First-principles data

Sr2Ca2CoFe3O12 (Pm) by r²SCAN+U → energy above hull 45 meV/atom, states at Fermi level 0.13 per eV per atom, unenhanced Sommerfeld coefficient 6.0 mJ/(mol K²), density 5.05 g/cm³
BaLa4Al5 (P4/mmm) by r²SCAN → energy above hull 133 meV/atom, cohesive energy 3.88 eV/atom, states at Fermi level 0.42 per eV per atom, unenhanced Sommerfeld coefficient 9.9 mJ/(mol K²), density 4.71 g/cm³
Sr2Pt3AuSn4 (P-4m2) by r²SCAN → energy above hull 13 meV/atom, cohesive energy 4.50 eV/atom, states at Fermi level 0.40 per eV per atom, unenhanced Sommerfeld coefficient 9.4 mJ/(mol K²), density 10.08 g/cm³, formation energy with spin-orbit coupling -0.772 eV/atom
Cr8Ir (I4/mmm) by r²SCAN → energy above hull 61 meV/atom, cohesive energy 3.89 eV/atom, states at Fermi level 0.81 per eV per atom, unenhanced Sommerfeld coefficient 17.19 mJ/(mol K²), density 8.51 g/cm³, formation energy with spin-orbit coupling 0.004 eV/atom
TmPt2B (P6_222) by r²SCAN (remark: 4f levels left out) → energy above hull 0.0 meV/atom, states at Fermi level 0.19 per eV per atom, unenhanced Sommerfeld coefficient 1.80 mJ/(mol K²), density 14.91 g/cm³, formation energy with spin-orbit coupling -1.094 eV/atom
AgSBr (C2/m) by r²SCAN+rVV10 → energy above hull 53 meV/atom, cohesive energy 2.81 eV/atom, states at Fermi level 0.34 per eV per atom, unenhanced Sommerfeld coefficient 2.40 mJ/(mol K²), density 5.10 g/cm³
Dy5S7 (C2/m) by r²SCAN → energy above hull 0.0 meV/atom, states at Fermi level 0.11 per eV per atom, unenhanced Sommerfeld coefficient 3.1 mJ/(mol K²), density 6.32 g/cm³ [lab value: density = 6.35 g/cm³]
SrPd3Au2 (P6/mmm) by r²SCAN → energy above hull 0.0 meV/atom, cohesive energy 4.01 eV/atom, states at Fermi level 0.46 per eV per atom, unenhanced Sommerfeld coefficient 6.54 mJ/(mol K²), density 11.27 g/cm³, formation energy with spin-orbit coupling -0.519 eV/atom
Nb2W3Mo2 (R-3m) by r²SCAN → energy above hull 1 meV/atom, cohesive energy 6.95 eV/atom, states at Fermi level 0.43 per eV per atom, unenhanced Sommerfeld coefficient 7.14 mJ/(mol K²), density 13.52 g/cm³, formation energy with spin-orbit coupling -0.084 eV/atom
BaMgAu4In2 (R-3m) by r²SCAN → energy above hull 61 meV/atom, cohesive energy 3.32 eV/atom, states at Fermi level 0.44 per eV per atom, unenhanced Sommerfeld coefficient 8.32 mJ/(mol K²), density 10.52 g/cm³, formation energy with spin-orbit coupling -0.542 eV/atom
FeCo3Sb12 (R-3) by r²SCAN → energy above hull 13 meV/atom, cohesive energy 3.18 eV/atom, states at Fermi level 0.005 per eV per atom, unenhanced Sommerfeld coefficient 0.21 mJ/(mol K²), density 7.50 g/cm³, formation energy with spin-orbit coupling -0.089 eV/atom
Ba2Ag3Ga5 (Ibam) by r²SCAN → energy above hull 31 meV/atom, cohesive energy 3.05 eV/atom, states at Fermi level 0.43 per eV per atom, unenhanced Sommerfeld coefficient 10.1 mJ/(mol K²), density 6.80 g/cm³